Computed values

| Compound | Symmetry | Theory | Mass per unit volume [g/cm^3] | Signed distance to the hull of all other phases (positive above) [meV per atom] | Energy of cohesion [eV atom⁻¹] | N(EF) [per eV per atom] | experimental value |
|---|---|---|---|---|---|---|---|
| beta-MoB | Cmcm | r2SCAN meta-GGA | 8.61 | 12 | 6.42 | 0.43 | density = 8.4 g/cm³ (β) |